Simulation summary

sodium strontium rhodium hydride (NaSrRhH₆) (F4̄3m)
functional: HSE06
computed least direct gap: 4.67 eV
computed band gap with spin-orbit coupling: 4.30 eV
computed least direct gap with spin-orbit coupling: 4.59 eV

terbium holmium sulfide (TbHo₃S₆) (P2₁/m), Ho monovacancy, 2e site (0.16, 0.25, 0.58)
functional: HSE06
remark: 4f levels left out
transition level above valence band (+1/-1): 0.87 eV
transition level below conduction band (+1/-1): 1.03 eV
transition level above valence band (-1/-3): 1.16 eV
transition level below conduction band (-1/-3): 0.73 eV

cobalt orthovanadate (Co₃V₂O₈) (Cmc2₁)
functional: r2SCAN+U
vibrational free energy (50 K): 70 meV/atom
vibrational free energy (100 K): 69 meV/atom
vibrational free energy (200 K): 61 meV/atom
vibrational free energy (298 K): 46 meV/atom
vibrational free energy (600 K): -36 meV/atom
vibrational free energy (1000 K): -200 meV/atom

Ti₄Ga₃ intermetallic (P6/mmm)
functional: r2SCAN
nearest neighbours (Ti–Ti): 2.26 Å
nearest neighbours (Ga–Ga): 2.54 Å
nearest neighbours (Ti–Ga): 2.84 Å

IrZn₂ intermetallic (I4/mmm)
functional: r2SCAN
nearest neighbours (Ir–Zn): 2.60 Å

chromium (110) on a lanthanum phosphate (010) substrate
functional: r2SCAN+rVV10
spacing: 1.59 Å

stannite-type silver zinc tin sulfide, Al atom occupying a Zn lattice site
functional: DD-RSH-CAM
transition level above valence band (+1/0): 1.75 eV
transition level below conduction band (+1/0): 0.02 eV

Ta₄SnC₂P (P6̄m2), (112̄0) surface plane, 6.5-Å-thick slab
functional: r2SCAN
surface energy: 2.34 J/m2

Sc₂MnGa₃ intermetallic (P6₃/mmc)
functional: r2SCAN + spin-orbit coupling
orbital moments (spins along c, Sc): -0.001 μB

strontium tantalum tungsten oxide (Sr₂TaWO₆) (Fm3̄m)
functional: r2SCAN+U shifted to the HSE06 gap
direct absorption at 589 nm: 5.5 per μm
efficiency of an ideal solar cell 0.5 μm thick by direct absorption: 3.6 %

nickel gallium chromium selenide (NiGaCr₄Se₈) (F4̄3m)
functional: r2SCAN
remark: may be too low, without LO-TO splitting
highest phonon frequency: 298 cm-1

Y₄ZrRh₅ intermetallic (P4/mmm)
functional: r2SCAN
wavelength (dip in reflectance): 460 nm
reflectance (dip in reflectance): 33 %